Crystal, Space group, Method, Field gradient Vzz (Co) [×10²¹ V/m²], Field gradient's asymmetry (Co), Quadrupole coupling size (Co) [MHz], Highest NQR line (Co) [MHz]
tetragonal TiTaCo₂Ir₂Zn₂, P4̄m2, DFT-r2SCAN, -0.51, 0.49, 5.20, 1.09